Computed values

Rh₇Si [Fm3̄m]
functional: DFT (r2SCAN)
volume: 14 Å³/atom

ordered Ta₀.₅Nb₀.₅W₀.₅Mo₀.₅ [F4̄3m]
functional: hybrid DFT (HSE06)
formation energy: -0.1 eV/atom

Ccce AuSn4(010) on Imma BaAg2(011)
functional: r2SCAN+rVV10
work of separation: 1.21 J/m²
shortest distance across: 2.77 Å
contact potential: 1.92 eV

ordered Ge₀.₅Si₀.₅MoSb [P4̄m2]
functional: PBEsol+DMFT
calculated band gap: 0.0 eV

Li₂CrCO₇P [P2₁]
functional: r2SCAN+U
Curie Weiss temperature: -6.4 K

merwinite (MgCa₃Si₂O₈), (001) slab, terminated by O (out of CaO₂), with CaO (out of CaO₂), Si, SiO₂, Ca, CaO₃, O, Mg, Mg, O, CaO₃, Ca, SiO₂, Si, CaO₂, CaO₂ and Si beneath
functional: DFT (r2SCAN)
filled surface states above valence top: 0.15 eV
empty surface states below conduction bottom: 1.00 eV
tensile surface stress averaged over directions: 1.3 N/m

NiK₂O₂ [I4/mmm]
functional: r2SCAN+U and HSE06
strongest infrared line: 832 cm-1
strongest infrared line's intensity: 693 km/mol
total infrared intensity: 1246 km/mol
highest polar longitudinal frequency: 898 cm-1

WFe₂O₆ [P4₂/mnm]
functional: r2SCAN+U
largest atomic moment: 3.99 μB
magnetisation: 0.00 T
lead of parallel spins over the best other order: -96 meV per magnetic atom

Sr2FeTaO6 [Fm-3m], neutral H interstitial, 30-atom cell, from the pure elements
functional: DFT (PBEsol)
remark: not the ground state
formation energy: 2.9 eV

InCs₃Se₃ [C2/m]
functional: r2SCAN+rVV10
electron effective mass: 0.32 m_e

beta-Si₃N₄, Mg dopant on a Si site adjacent to a Mg dopant on a Si site
functional: hybrid DFT (HSE06)
net spin moment (charge -2): 0 μB
net spin moment (charge -3): 1 μB

AlGe₂Se₆ [C222]
functional: r2SCAN+rVV10
volume: 26 Å³/atom

SrMg3Al [P21/m]
functional: DFT (r2SCAN)
colour CIELAB (L*): 87
colour CIELAB (a*): 0.00
colour CIELAB (b*): -1
colour CIELAB (C*): 1

CaTi₀.₃₇₅V₀.₆₂₅O₃ [Pnma], random-alloy phase
functional: r2SCAN+U
mixing energy: 3.8 meV/atom
interaction parameter: 0.082 eV per shared site
density: 4.19 g/cm³
volume above Vegard's law: 0.1 %

AlAgBa [P4/nmm]
functional: r2SCAN+SOC
volume: 30 Å³/atom

Rh₂ScSi [Cmcm]
functional: DFT (r2SCAN)
reflectance (450 nm): 41 %
reflectance (550 nm): 47 %
reflectance (633 nm): 50 %
reflectance (650 nm): 49 %